Calculated properties

Compound & Symmetry & Case & Functional & Remark & Result \\
\hline
Gd3FeAlS7 & P6_3 & - & r²SCAN & - & magnetisation 0.33 T \\
Mg2InSn2 & P4/mbm & - & r²SCAN & - & mean Bader charge (Mg) 1.48 e; mean Bader charge (In) 0.05 e; mean Bader charge (Sn) -1.50 e \\
TlPr(SeO4)2 & R-3 & - & r2SCAN shifted to the HSE06 gap & 4f levels left out & onset of direct absorption at 1 per μm 5.74 eV; theoretical onset above band gap 0.00 eV; onset of direct absorption at 10 per μm 5.90 eV; direct absorption at 589 nm 0.00 per μm; efficiency of an ideal solar cell 0.5 μm thick by direct absorption 0.0 % \\
C18H46Cl2N2O2Si2 & P-1 & - & HSE & - & theoretical band gap 6.58 eV \\
Zr5TiIn3 & P6_3/mcm & - & r²SCAN & - & net moment 0.00 μB per atom \\
CdGe2SeTe2 & P3m1 & - & r2SCAN+rVV10 & without LO-TO splitting & top optical phonon 177 cm⁻¹ \\
TiFeAl2 & F-43m & at 600 K & r²SCAN & - & frequency below which heat is carried (50%) 117 cm-1; frequency below which heat is carried (90%) 192 cm-1 \\
Nb2CuAl3 & P6_3/mmc & (10-10) facet, 13.3 Å film & HSE & - & theoretical band gap 0.00 eV \\